| crystal | functional | remark | result |
|---|---|---|---|
| Cr3Zr/a-SiO2 gate stack | DFT-r2SCAN | a learned potential made the glass | EWF 3.75 eV; work function of the separated electrode 3.38 eV; unrelaxed work of separation 2.32 J m⁻² |
| crystalline TaV/a-Al2O3 gate stack, with 4.5 O/nm² at the interface | DFT-r2SCAN | a learned potential made the glass; this method failed its lab check | EWF 3.937 eV |